Simulation summary

According to r²SCAN with HSE06 band edges, the point defect Mg_{Al} in Ca₄Al₂Si₂O₁₁ (C2) (remark: further charges may be stable) has a (0/-) acceptor level above the valence band of 1.46 eV and a (0/-) acceptor level below the conduction band of 5.11 eV.
At the HISS level, Ga2Al3As4Sb (R3m) shows a calculated minimum vertical band gap of 1.345 eV.